- KLiBaBr4 in P2_1/m: r2SCAN+rVV10 unit cell volume (14 atoms) 438.3 Å³
- Pd(IO3)2 in Pbca: PBE+D3 unit cell volume (36 atoms) 534.2 Å³, volume per atom 14.84 Å³
- LiCuAl2S4 in I-4: r2SCAN unit cell volume 303.0 Å³, number of formula units Z 2, volume per atom 18.94 Å³
- Hg2SnGeAsP3 in P1: MACE-MPA-0+D3(BJ) (machine-learned potential) unit cell volume 194.2 Å³, number of atoms in the cell 8
- alpha-SnO in P4/nmm: rev-vdW-DF2 unit cell volume 71.67 Å³, number of formula units Z 2, volume per atom 17.92 Å³
- InAlPSb in P-4m2: PET-OMAD-S (machine-learned potential) unit cell volume 215.4 Å³, number of formula units Z 2, volume per atom 26.93 Å³
- PoSe2 in C2/m: vdW-DF unit cell volume 206.2 Å³, number of formula units Z 2
- KLaTi2O6 in I-42m: r2SCAN unit cell volume (Z = 2) 238.1 Å³
- MgMn3Sn2 in P4mm: r2SCAN unit cell volume (Z = 1) 121.0 Å³
- Cs2MoTlF6 in Fm-3m: PBE unit cell volume (Z = 4) 874.2 Å³, volume per atom 21.85 Å³
- Ga4Cd in C2/m: OFR2 (remark: doubtful: it relaxed to a cell whose proportions differ from the given one's by over 8%) unit cell volume (Z = 2) 194.7 Å³
- zinc-blende GaP in F-43m: PBEsol+D3(BJ) unit cell volume (Z = 4) 161.0 Å³
- Zr3MnN in Cmcm: r2SCAN+rVV10 unit cell volume 342.4 Å³, number of formula units Z 4, volume per atom 17.12 Å³
- Nd2Co5B2 in Cmcm: r2SCAN unit cell volume 930.2 Å³, number of atoms in the cell 72
- Sc4PS4 in I4/m: TM unit cell volume 351.9 Å³, number of atoms in the cell 18
- C2H4Li2N2O6S in P2_1/c: r2SCAN+rVV10 unit cell volume 636.5 Å³, number of formula units Z 4
- Cs5Fe4S9 in Immm: r2SCAN unit cell volume (36 atoms) 1126 Å³
- Sc3NiIr2 in P4/mmm: r2SCAN unit cell volume 97.68 Å³, number of formula units Z 1, volume per atom 16.28 Å³
- BaMg2P2 in I4/mmm: r2SCAN unit cell volume (10 atoms) 240.4 Å³
- Cd2PtAg in P4/mmm: HSE06 unit cell volume 72.44 Å³, number of atoms in the cell 4
- NiS2 in P-3m1: rVV10 unit cell volume 48.53 Å³, number of atoms in the cell 3
- Ta8Co3Si in P422: SevenNet-l3i5 (machine-learned potential) unit cell volume 190.1 Å³, number of formula units Z 1
- SrV2(P2O7)2 in P-1: r2SCAN+U unit cell volume (21 atoms) 259.3 Å³
- Cs2KAsBr6 in Fm-3m: r2SCAN+rVV10 unit cell volume (Z = 4) 1470 Å³